When SnCuSc (P6$_{3}$mc) is calculated with DFT (PBE), the conventional cell volume (6 atoms) is 116.4 Å³ and the volume per atom is 19.40 Å³. We ran r2SCAN meta-GGA on ordered In$_{0.2}$Ga$_{0.8}$N (I$\bar{4}$m2) and found that its cell volume (20 atoms) is 244.3 Å³ and its volume per atom is 12.22 Å³. We ran r2SCAN meta-GGA on InNb$_{4}$C$_{2}$Se (P$\bar{6}$m2) and found that its unit cell volume (8 atoms) is 122.4 Å³. We ran DFT-LDA on Ir$_{4}$YMg (F$\bar{4}$3m) and found that its unit-cell volume is 396.7 Å³, its number of atoms in the cell is 24 and its volume per atom is 16.53 Å³. When Ru$_{2}$O$_{5}$ (C2/m) is calculated with WC, the unit cell volume (Z = 2) is 177.4 Å³ and the volume per atom is 12.67 Å³. When K$_{2}$SiBrI$_{5}$ (I4mm) is calculated with DFT-LDA, the cell volume V (Z = 2) is 616.8 Å³ and the volume per atom is 34.27 Å³. When Ir$_{2}$YLa$_{2}$ (P4/mbm) is calculated with r2SCAN meta-GGA, the cell volume V (Z = 2) is 251.6 Å³. When InCu$_{16}$B$_{15}$Se$_{16}$S$_{16}$ (P1) is calculated with r2SCANh, the volume of the unit cell is 1012 Å³, the number of formula units Z is 1 and the volume per atom is 15.82 Å³. We ran r2SCAN+rVV10 on Sr$_{2}$RaGe$_{2}$Si$_{2}$Se (I4cm) and found that its unit-cell volume is 925.8 Å³ and its number of formula units Z is 4. We ran BEEF-vdW on AlGa$_{3}$BAs$_{5}$ (R3m) and found that its cell volume (hexagonal axes, Z = 3) is 662.1 Å³. We ran r2SCANh on tristrontium tungstate (Sr$_{3}$WO$_{6}$) (P2$_{1}$/c) and found that its conventional cell volume (20 atoms) is 293.2 Å³. We ran DFT (PBEsol) on In2O3 (C2/c) and found that its cell volume (20 atoms) is 351.3 Å³. We ran r2SCAN meta-GGA on SnAu$_{2}$Sc (Fm$\bar{3}$m) and found that its cell volume V is 313.8 Å³ and its number of atoms in the cell is 16. When LaAl2Ge2 (P-3m1) is calculated with PET-OMAD-S (machine-learned potential), the conventional cell volume is 109.7 Å³, the number of atoms in the cell is 5 and the volume per atom is 21.95 Å³. We ran r2SCAN+rVV10 on In$_{2}$Pt$_{3}$PdTe$_{6}$ (P$\bar{3}$m1) and found that its conventional cell volume is 294.8 Å³ and its number of formula units Z is 1. We ran r2SCAN+rVV10 on InBaAs (Pnma) and found that its volume of the unit cell is 379.3 Å³, its number of atoms in the cell is 12 and its volume per atom is 31.61 Å³.